Computed values

Zr$_2$CoCu in Pm by EAM (force field) (remark: doubtful: it relaxed to a cell whose proportions differ from the given one's by over 8%) → volume of the conventional unit cell (Z = 1) 64.92 Å³, volume per atom 16.23 Å³
ZrScB4 in P6/mmm by DFT (PBEsol) → unit cell volume 59.72 Å³, number of atoms in the cell 6
Fe6BGe2 in P-62m by DFT (r2SCAN) → cell volume (Z = 1) 102.4 Å³
TiAg2 in Cmcm by PET-OMat-S (machine-learned potential) (remark: not the ground state) → volume of the unit cell (Z = 4) 205.9 Å³